GaAlP2 [P-4m2] | PET-OMAD-S (machine-learned potential) | unit cell volume 81.17 Å³ | number of formula units Z 1
Sc5Ta2C6F2 [R-3m] | r2SCAN meta-GGA | unit cell volume (hexagonal axes, 45 atoms) 549.0 Å³
ZrCu2Zn [Fm-3m] | r2SCAN meta-GGA | unit cell volume (16 atoms) 233.8 Å³
Ta5TiC6 [Pmmm] | PET-MAD-S 1.6 (machine-learned potential) | unit cell volume (12 atoms) 131.4 Å³